DFT results

- manganese vanadium carbide (MnVC₂) [P6̄m2, No. 187]: GGA-PBEsol cell volume V 32.98 Å³, number of atoms in the cell 4
- C₂GaPV₄ [P6̄m2, No. 187]: OFR2 volume of the conventional unit cell (8 atoms) 90.78 Å³
- Ge₃Si₅ [R3m, No. 160]: LDA volume of the conventional unit cell (hexagonal axes) 498.7 Å³, number of formula units Z 3
- LaAlSn2 [Cmcm]: r²SCAN unit-cell volume 418.1 Å³, number of formula units Z 4
- K₄Pd₂Se₃Te [Cm, No. 8]: GGA-PBEsol unit cell volume 573.3 Å³, number of atoms in the cell 20
- lithium borocarbide (LiBC) [P6₃/mmc, No. 194]: r²SCAN conventional cell volume (Z = 2) 45.54 Å³
- intermetallic Ba₂Pd₄Sn₃Bi [P4̄m2, No. 115]: MS1 conventional cell volume (10 atoms) 246.7 Å³
- cubic Cl₃CsHg [Pm3̄m, No. 221]: GGA-PBEsol (remark: doubtful) cell volume V 147.0 Å³, number of formula units Z 1